Simulation summary

Compound & Functional & Remark & Result \\
\hline
GaP$_{0.3125}$Sb$_{0.6875}$–In$_{0.0625}$Al$_{0.9375}$P heterointerface, strained to In$_{0.0815}$Ga$_{0.9185}$As (001) & HSE06+SOC & - & conduction band lineup (second layer measured from the first layer) -0.510 eV; valence band lineup (first layer measured from the second layer) 1.54 eV; theoretical E$_{g}$(first layer) 0.816 eV; theoretical E$_{g}$(second layer) 1.85 eV \\
InAs–AlP$_{0.0625}$Sb$_{0.9375}$ heterointerface, strained to InAs (110) & HSE06+SOC & - & conduction band lineup (second layer measured from the first layer) 1.323 eV; valence band lineup (first layer measured from the second layer) -0.199 eV; theoretical E$_{g}$(first layer) 0.300 eV; theoretical E$_{g}$(second layer) 1.424 eV \\
Zn$_{0.375}$Mg$_{0.625}$Se–In$_{0.3125}$Al$_{0.6875}$As$_{0.9375}$Sb$_{0.0625}$ heterointerface, strained to InP (110) & HSE06+SOC & this method failed a lab check: barrier for electrons & conduction band lineup (second layer measured from the first layer) 0.041 eV \\
Si–Si$_{0.90625}$Ge$_{0.09375}$ heterointerface, strained to Si$_{0.6875}$Ge$_{0.3125}$ (001) & HSE06+SOC & - & conduction band lineup (second layer measured from the first layer) 0.0732 eV; valence band lineup (first layer measured from the second layer) -0.0460 eV; theoretical E$_{g}$(first layer) 0.918 eV; theoretical E$_{g}$(second layer) 0.945 eV \\